[PBEsol] WZr7N8 (P-3m1, No. 164): cell volume V = 190.7 Å³, number of atoms in the cell = 16
[PET-OMat-S (machine-learned potential)] Y2Pt2In (Immm, No. 71): unit-cell volume = 223.3 Å³, number of formula units Z = 2, volume per atom = 22.33 Å³
[r2SCAN] Sr2MgO2F2 (I4/mmm, No. 139): conventional cell volume = 207.5 Å³, number of atoms in the cell = 14, volume per atom = 14.82 Å³
[r2SCAN] Bi6Ti3WO18 (P1, No. 1): conventional cell volume = 367.6 Å³, number of atoms in the cell = 28